* orthorhombic SiP, Ge_{P} center, 4a position with (x, y, z) = (0, 0.0, 0.64): r2SCAN+rVV10 with HSE06 band edges (−1/0) acceptor level above the valence band 0.54 eV, (−1/0) acceptor level below the conduction band 1.33 eV
* Fe3Mn2Pt4Ni3 (P2/m, no. 10): PET-OMat-S (machine-learned potential) (remark: not the ground state) VRH shear modulus G 73.41 GPa, aggregate Young's modulus Y (VRH) 186.4 GPa, ν_H 0.269, longitudinal sound speed in the polycrystalline material 4.251 km s⁻¹, S-wave velocity of the polycrystalline material 2.389 km s⁻¹, Debye temperature from elastic wave velocities 334.3 K
* orthorhombic Ca2Sn, Na_{Ca} center, Wyckoff position 4c at (0.16, 0.25, 0.57), growth conditions giving the defect its lowest formation energy: r2SCAN with HSE06 band edges formation energy for E_F in the middle of the band gap -0.06 eV
* ordered Mg0.25Zn0.25Cd0.25Hg0.25Se (I-4, no. 82): LAK hole effective mass m_h* harmonically averaged over directions 0.326 mₑ
* BaP15 (P-1), at 300 K: r2SCAN+rVV10 median mean free path of heat-carrying phonons 29 nm, median group velocity of heat-carrying phonons 2.6 km s⁻¹, median τ of heat-carrying phonons 12 ps
* BaPd3F9 (C222_1, no. 20): r2SCAN shifted to the HSE06 gap real part of the refractive index for E ∥ a at 589 nm 1.92, RI at 589 nm (along b) 2.21, n_c(589 nm) 2.23
* MgScSe2 (P4/mmm): DFT-PBEsol C13 30.21 GPa, C33 153.2 GPa, C44 24.46 GPa, polarization-averaged intraband plasma energy 4.566 eV, free-carrier plasma energy in the ab plane 4.713 eV, c-axis Drude plasma frequency 4.259 eV
* CoSeO4·5H2O (P-1), (01-1) surface, ending in H (out of OH3) over H (out of OH), O, half a plane of O, H, H, half a plane of O, O (out of OH), SeH, OH2 (out of OH3) and H: r2SCAN+U+rVV10 E_surf 0.3 J/m^2